compound & space group & system & theory & remark & result \\
\hline
orthorhombic FeLaSb₂ & Pmma & - & r2SCAN & - & enthalpy of formation -0.70 eV/atom \\
monoclinic K₄FrF₅ & C2/m & - & r2SCAN & without LO-TO splitting & top zone-centre optical mode 265 cm⁻¹ \\
ZnP2 & Pna21 & - & AM05 & - & lowest zone-center optical phonon frequency (negative if imaginary) 82.92 cm⁻¹ \\
monoclinic MoZr₃Th₄Sb₄ & C2/m & - & r2SCAN & - & enthalpy of formation -0.69 eV/atom \\
Na2Sc3Cl8 & Cm & - & r2SCAN & - & electron effective mass along a direction 2° from [001] 4.5 m_e; electron effective mass along [010] 18 m_e; effective mass of electrons at an angle of 2° to the normal of the (100) plane 25 m_e \\
FeSi-type cobalt monogermanide & - & - & r2SCAN & - & net spin moment 0.00 Bohr magnetons per atom \\
CrMnCoSi & F-43m & - & r2SCAN & metallic, and in good metals electrons carry most of the heat & B/G 1.55; P-wave velocity V_P 6.27 km/s; shear sound velocity 3.69 km/s; mean sound velocity v_m 4.09 km/s; θ_Debye 537 K; minimum lattice contribution to the thermal conductivity 1.5 W/(m·K) \\
tetragonal Cu₃NiSr₂Ge₄ & P4̄m2 & - & r2SCAN & - & magnitude of C_Q(Ni) 0.913 MHz; highest nuclear quadrupole resonance frequency of nickel 0.457 MHz \\
trigonal TiCu₂BaTe₄ & P3₁21 & temperature: 600, bands: hse06, carriers: electrons, doping: 19 & AMSET without the carriers' screening of phonons (r2SCAN's bands fitted to HSE06's, with spin-orbit coupling) & - & AMSET-predicted Seebeck coefficient α at 600 K for 10¹⁹ cm⁻³ electron doping -469 μV/K; n-type PF_max at 600 K calculated with AMSET 4.5 μW/(cm K²); (S²σ)_max along the best-performing axis (n-type, T = 600 K, AMSET) 6.4 μW/(cm K²); AMSET n-type PF_best/PF_worst at 600 K and the optimal doping for the best axis 6.1; maximum figure of merit zT under electron doping at 600 K using an assumed lattice thermal conductivity 0.26 \\
monoclinic CrGa₁₆Sr₇Te₁₆Se₁₆(210) surface & P2 & - & r2SCAN & - & surface energy per unit area 0.34 J/m² \\
ThRuH6 & R-3m & - & r2SCAN & - & E(VB) − E(VB−1) 0.27 eV \\
NaPb2BiCl8 & P2/m & - & r2SCAN+rVV10 & - & E_hull 46 meV/atom; cohesive energy per atom 3.15 eV/atom; D_calc 4.31 g/cm^3; spin-orbit-corrected formation energy per atom -1.365 eV/atom \\
monoclinic Au₂Ba₂Sb & C2/m & antimony-121 Mössbauer spectra & r2SCAN+rVV10 & - & δ(Sb) relative to InSb 0.68 mm/s; Sb quadrupole interaction eQV_zz 8.09 mm/s; electric field gradient V_zz at Sb -18.5 ×10²¹ V/m²; η of the EFG at Sb 0.27 \\
cubic Cu (100) with an orthorhombic Nb₂B₃ (010) overlayer & - & - & r2SCAN+rVV10 & - & work of separation 3.51 J/m²; shortest interatomic distance across the interface 2.49 Å; ΔΦ (film relative to the substrate) -0.492 eV \\
α-strontium orthophosphate & R3̄m & 300 K & r2SCAN & - & cubic anharmonic force as a percentage of the harmonic force at classical thermal displacements 14 \\
CdHg3Zn4Se8 & P3m1 & - & HSE06 & - & theoretical band-gap energy 0.69 eV \\